Calculated properties

Q: What does DFT-r2SCAN give for the calcium iron boride CaFeB$_{14}$ (Imma)?
A: The hole effective mass along the a axis is 3.9 m_0, the c-axis hole effective mass is 6.0 m_0 and the hole effective mass along [010] is 14 m_0.

Task: estimate the r²SCAN+U result for Cu3Ni(OH)6Cl2 (R-3m).
Answer: hole effective mass in the ab plane 8.6 m_0 and c-axis hole effective mass 11 m_0